Within r²SCAN+DMFT at 600 K, paramagnetic, MnMoN in Pmn2_1 (double counting: following, bands: r2scan, kelvin: 600) is found to have a band gap of the paramagnetic state from DMFT of 0.0 eV, a largest persistent on-site moment along one axis in the paramagnetic DMFT solution of 2.39 μ_B and a maximum DMFT instantaneous local moment √⟨m_z²⟩ of 2.93 μ_B.
Within HSE06 + spin-orbit coupling, p-type conduction in ordered Cd0.75Zn0.25O in Pmn2_1 is found to have a max. power factor/τ (T = 300 K) of 11 ×10¹⁰ W/(m K² s), a max. power factor/τ (T = 600 K) of 33 ×10¹⁰ W/(m K² s) and a max. power factor/τ (T = 900 K) of 52 ×10¹⁰ W/(m K² s).
Within r2SCAN, LaRh2In in P4/mmm is found to have a rigidity modulus of 29.8 GPa, a Young's modulus of elasticity of 82.5 GPa, a Poisson's ratio ν of 0.39, a crystal density of 9.83 g/cm3, a bulk modulus −V(∂P/∂V) of 120 GPa and a universal anisotropy index (5G_V/GR + KV/KR − 6) of 1.9.
Within r²SCAN+rVV10, CeLiSeTe in R3m is found to have a net magnetization of 0.0 μ_B/atom.
Within r²SCAN with HSE06 band edges, a fluorine-on-oxygen substitution in La2O6PdZn in P2_1/c (defect on 4e at 0.34, 0.21, 0.05, at the chemical potentials of the phases the host would decompose to) is found to have a ΔHf (EF = E_VBM + Eg/2) of 0.93 eV.
Sc3MgO in Pmmm was studied in r2SCAN, where its Sc 3d electron count per atom (filled states) equals 1.9, its scandium 3d band centre (filled states only, Fermi level at zero) equals -1.32 eV, its O 2p electron count per atom (filled states) equals 5.0 and its oxygen 2p band centre (filled states only, Fermi level at zero) equals -6.73 eV.
PtPTe in Pbcn was studied in r²SCAN+rVV10 shifted to the HSE06 gap, where its na(589 nm) equals 4.51, its nb(589 nm) equals 4.52 and its nc(589 nm) equals 4.58.
Within r²SCAN+rVV10, BaBr2EuI2 in P2/c is found to have an energy separation to the next valence band of the same spin of 0.00 eV and an absolute VBM↑–VBM↓ separation of 2.17 eV.
A vacant oxygen site in Mo2O9SbY in C2/c (8f site at (0.08, 0.01, 0.9), most favorable growth conditions for the defect) was studied in r²SCAN with HSE06 band edges, where its ΔHf (EF = E_VBM + Eg/2) equals 1.15 eV.
Within r2SCAN, Al9LaNi in P6_3/mmc is found to have a bare plasma frequency ωpl of 3.85 eV, a Fermi velocity vF (rms) of 4.85 ×10⁵ m/s, a ρ·λ of 17.6 ×10⁻¹⁶ Ω m², a lowest Drude plasma frequency of 3.01 eV, a maximum Drude plasma frequency of 4.20 eV and a ρ0λ along the best axis of 15.5 ×10⁻¹⁶ Ω m².
AuPd3Pt2 in P4/mmm was studied in r2SCAN, where its rigidity modulus equals 53.7 GPa, its Young's modulus of elasticity equals 148 GPa, its Poisson's ratio ν equals 0.38, its crystal density equals 16.2 g/cm3, its bulk modulus −V(∂P/∂V) equals 202 GPa and its universal anisotropy index (5G_V/GR + KV/KR − 6) equals 1.1.
Within r²SCAN+rVV10 and r²SCAN, Al2Se2Te2Zn in P1 (remark: signs depend on the cell's orientation) is found to have an e21 of -0.02 C m⁻², an e22 of -0.02 C m⁻², an e23 of -0.02 C m⁻², an e24 of 0.02 C m⁻², an e25 of 0.07 C m⁻² and an e26 of 0.00 C m⁻².